First-principles data

With r2SCAN+rVV10, we obtain for monoclinic CHKN4O [P2_1/c] an E_form of -0.45 eV per atom. Calculations on tetragonal BaLaGe [P4/nmm] with DFT (r2SCAN) yield an E_form of -0.66 eV per atom.